Simulation summary

tetragonal Sr2TlI5 (I4/mcm, no. 140) by PBE => formation energy per atom -1.42 eV per atom